First-principles data

SbTeSe in C2/m; r²SCAN + SOC (remark: The undoped crystal's own electrons and holes change the coefficient by 10 μV/K or more up to 10¹⁹ per cm³ at 300 K, up to 10²⁰ at 600 K and up to 10²⁰ at 900 K, and the second set's often at heavier doping and lower temperature too. Those values, of which some even have their sign reversed, hang on the overlap, and on giving electrons and holes the same relaxation time. r2SCAN can close a real gap. HSE06 gives these bands a gap of 0.21 eV); thermoelectric power of the undoped crystal at room temperature with density-of-states scattering: -64 μV K⁻¹; thermoelectric power of the undoped crystal at 600 K with density-of-states scattering: -68 μV K⁻¹; thermoelectric power of the undoped crystal at 900 K with density-of-states scattering: -57 μV K⁻¹
Mn2CuZn6 in P6/mmm; DFT-r2SCAN; logarithmic derivative of the magnetic moment with respect to volume: 0.55; hydrostatic bulk modulus: 99.7 GPa
tetragonal Sc<sub>5</sub>Co<sub>4</sub>Ga in P4/mmm, +1.6% uniaxial strain along [100]; DFT-PBEsol; magnetic moment: 0.0 μB per atom
monoclinic Cu<sub>2</sub>FeBr<sub>6</sub> in C2/c; DFT-HSE06; magnitude of the largest Fe magnetic moment within atomic spheres: 3.92 Bohr magnetons; magnitude of the largest Cu magnetic moment within atomic spheres: 0.47 Bohr magnetons; magnitude of the largest Br magnetic moment within atomic spheres: 0.14 Bohr magnetons
monoclinic Sr<sub>3</sub>NiScO<sub>6</sub> in C2/c; r²SCAN+U; magnetic moment: 0.1 μB per atom
BaRh2Ge4S6 in Pbca, start: r²SCAN; G0W0 from r²SCAN; minimum direct G0W0 band gap (r2SCAN starting point): 2.12 eV; G₀W₀/r²SCAN gap difference E<sub>g</sub>(direct) − E<sub>g</sub>(fundamental): 0.00 eV
Mg2TeSe in R3m, As on Te's site; r²SCAN+rVV10, against HSE06's band edges; donor transition level below the conduction band minimum: 2.44 eV; acceptor charge transition level referenced to the VBM: 0.90 eV; deepest defect transition level, from the nearer of the VBM and CBM: 0.90 eV; defect emission peak energy: 1.31 eV; classical carrier capture barrier ΔE<sub>b</sub>: 1.04 eV
rhombohedral YBiFe<sub>2</sub>O<sub>6</sub> in R3; r²SCAN+U; effective density of states in the valence band at room temperature: 2.7e+20 cm^-3; E(VB) − E(VB−1) in the spin channel of the valence-band maximum: 0.35 eV; energy offset to the valence-band maximum of the other spin channel: 0.00 eV
hexagonal Cu<sub>4</sub>AuZn in P6/mmm; DFT-r2SCAN; unscreened plasma frequency: 8.04 eV; √⟨v_F²⟩: 10.7 ×10⁵ m/s; ρ·λ: 8.22 ×10⁻¹⁶ Ω m²; minimum plasma energy ħω_p: 8.01 eV; maximum plasma energy ħω_p: 8.11 eV; product of resistivity and electron mean free path along the most favourable axis: 7.73 ×10⁻¹⁶ Ω m²
monoclinic K<sub>2</sub>ReBr<sub>4</sub>Cl<sub>2</sub> in C2/m; r²SCAN+rVV10; E(VB) − E(VB−1) in the spin channel of the valence-band maximum: 0.17 eV
rhombohedral AgSn<sub>2</sub>TeSe<sub>3</sub> in R-3m; SCAN+rVV10; electronic DOS in a window of about ±0.4 eV centered on the Fermi energy: 0.389 states/eV per atom
monoclinic Ba<sub>2</sub>Ir<sub>2</sub>InSn<sub>3</sub> in Cm; DFT-r2SCAN; hyperbolic window width: 0.00 eV; mean imaginary dielectric constant ε₂ due to interband transitions at wavelengths of 800 to 2500 nm: 23
rhombohedral Na<sub>3</sub>Cr<sub>3</sub>TiS<sub>8</sub> in R-3m; DFT-r2SCAN; theoretical minimum vertical gap between the valence and conduction bands: 1.11 eV
HgZn3Si21P3 in P-31m; r²SCAN+rVV10; weighted surface energy of the Wulff shape: 0.51 J/m²; Wulff area fraction of the main facet family: 76 %; flatness of the minimum-surface-energy crystal shape: 5.89; elongation of the equilibrium morphology: 1; E<sub>form</sub> (5 nm NP): 0.105 eV/atom
cubic Co<sub>6</sub>In<sub>2</sub>CN in Fm-3m; DFT-PBEsol; magnetic moment: 0.4 μB per atom
HfTaS3Se in Pm, free-standing 2D crystal, layer count 1; r²SCAN+D3(BJ); energy of cleavage: 0.4 J/m²
orthorhombic Mg<sub>4</sub>MnSe<sub>2</sub>Te<sub>3</sub> in Imm2, on the lattice of Cd4MnSe2Te3; DFT-PBEsol; largest local spin magnetic moment μ<sub>spin</sub>: 4.394 Bohr magnetons
orthorhombic La<sub>3</sub>PtGe<sub>2</sub> in Pnma; DFT-r2SCAN; Ge 4s electron count per atom (filled states): 1.4; centre of gravity of the occupied Ge 4s states with respect to the Fermi energy: -8.21 eV; Ge 4p electron count per atom (filled states): 3.0; centre of gravity of the occupied Ge 4p states with respect to the Fermi energy: -1.86 eV
Pm-3m YbPd(110) on R-3c AlF3(01-12), fit 2; r²SCAN+rVV10 (remark: this method failed a lab check: work of separation); separation work: 0.938 J/m²
platinum(111) coating on strontium oxide (110); r²SCAN+rVV10 with HSE06 band edges; Schottky barrier to the conduction band: 2.43 eV
hexagonal SrRh<sub>6</sub>SiAs<sub>3</sub> in P-6m2; DFT-r2SCAN; ħω_p,a: 3.5 eV; c-axis plasma frequency: 3.2 eV
monoclinic C<sub>7</sub>H<sub>5</sub>N<sub>3</sub>O in P2<sub>1</sub>/c; r²SCAN+rVV10; E_above_hull: 379 meV/atom; E<sub>coh</sub>: 5.12 eV/atom; mass density: 1.54 g/cm^3
ZrO2, Ag migration by the interstitial mechanism, monoclinic, charge +2, unpaired electrons: 1; DFT-r2SCAN (remark: this method missed its lab check); migration barrier in all three dimensions: 2.67 eV
tetragonal BSi<sub>2</sub>P in I-42d; DFT (LDA); enthalpy of formation: -0.2 eV/atom